DFT results

r2SCAN meta-GGA gives Nb5Ga3 [I4/mcm] a cell volume of 537.9 Å³ and a number of atoms in the cell of 32.
rev-vdW-DF2 gives HgGeNP [P-6m2] a cell volume (4 atoms) of 76.87 Å³.
DFT (PBE) gives ZrSnS2Se2 [C2] a cell volume (12 atoms) of 398.3 Å³.
N12 predicts that CuSe [I4/m] has a cell volume (Z = 8) of 327.7 Å³ and a volume per atom of 20.48 Å³.
MACE-MPA-0 (machine-learned potential) gives Ti2GaN [R3m] a cell volume (hexagonal axes, 12 atoms) of 157.2 Å³.
r2SCAN+rVV10 predicts that BiInSe2 [R-3m] has a cell volume (hexagonal axes) of 336.6 Å³, a number of atoms in the cell of 12 and a volume per atom of 28.05 Å³.
r2SCAN meta-GGA predicts that wurtzite-derived Zn3MoN4 has a cell volume of 193.6 Å³ and a number of formula units Z of 2.
r2SCAN+rVV10 gives Li3BN2 [P42/mnm] a cell volume (Z = 2) of 110.2 Å³.